DFT results

YKSiS4 (P21), absolute temperature 600 K by r2SCAN meta-GGA => lattice thermal conductivity 0.67 W/m-K, lattice thermal conductivity without isotope scattering 0.67 W/m-K, lattice contribution to the thermal conductivity with 100 nm grains 0.61 W/m-K, thermal diffusivity of the lattice 0.42 mm²/s, ρc_v 1.61 MJ/(m³ K), heat-capacity-weighted anharmonic linewidth (% of frequency) 6.6
Sr4CaS5 (I4/mmm), at 600 K by r²SCAN+rVV10 => κ_ph ∥ a 4.6 W/m-K, phonon thermal conductivity along b 4.6 W/m-K, lattice thermal conductivity along the c axis 3.4 W/m-K
TmSeO3F (P21/c), absolute temperature 600 K by r2SCAN meta-GGA => lattice thermal conductivity 1.6 W/m-K, lattice thermal conductivity without isotope scattering 1.6 W/m-K, lattice contribution to the thermal conductivity with 100 nm grains 1.4 W/m-K, thermal diffusivity of the lattice 0.54 mm²/s, ρc_v 2.98 MJ/(m³ K), heat-capacity-weighted anharmonic linewidth (% of frequency) 4.9
sinoite (Si2ON2), absolute temperature 300 K by r2SCAN meta-GGA => κ_ph ∥ a 77 W/m-K, phonon thermal conductivity along b 97 W/m-K, lattice thermal conductivity along the c axis 100 W/m-K
zinc manganese selenide (Zn3MnSe4) (I-42m), absolute temperature 600 K by r2SCAN meta-GGA => lattice thermal conductivity 5.6 W/m-K, lattice thermal conductivity without isotope scattering 5.7 W/m-K, lattice contribution to the thermal conductivity with 100 nm grains 3.3 W/m-K, thermal diffusivity of the lattice 3.2 mm²/s, ρc_v 1.75 MJ/(m³ K), heat-capacity-weighted anharmonic linewidth (% of frequency) 2.9
magnesium cobalt chloride (Mg3CoCl8) (R-3m), absolute temperature 300 K by r²SCAN+U+rVV10 => κ_ph ∥ a 6.7 W/m-K, phonon thermal conductivity along b 6.7 W/m-K, lattice thermal conductivity along the c axis 1.3 W/m-K
magnesium palladium fluoride (MgPdF6) (R-3), absolute temperature 600 K by r2SCAN meta-GGA => κ_ph ∥ a 4.2 W/m-K, phonon thermal conductivity along b 4.2 W/m-K, lattice thermal conductivity along the c axis 6.0 W/m-K
gallium selenide (GaSe) (C2/m), absolute temperature 600 K by r²SCAN+rVV10 => lattice thermal conductivity 3.7 W/m-K, lattice thermal conductivity without isotope scattering 3.7 W/m-K, lattice contribution to the thermal conductivity with 100 nm grains 2.5 W/m-K, thermal diffusivity of the lattice 2.2 mm²/s, ρc_v 1.65 MJ/(m³ K), heat-capacity-weighted anharmonic linewidth (% of frequency) 1.8